Ba4Hf3O10 (space group No. 139) / DFT (r2SCAN) / ∂Pa/∂T at constant strain at 300 K: 3.0 MPa/K / compressive thermal stress along b per unit temperature rise in a fixed cell at 300 K: 3.0 MPa/K / thermal pressure coefficient along the c axis at 300 K: 3.3 MPa/K
Mg6Rh5Au (space group No. 65) / DFT (r2SCAN) / ratio of absorption cross-section to particle volume for a small sphere suspended in water at wavelengths of 400 to 700 nm: 24 μm²/μm³ / ratio of absorption cross-section to particle volume for a small sphere suspended in water at wavelengths of 700 to 1350 nm: 5.5 μm²/μm³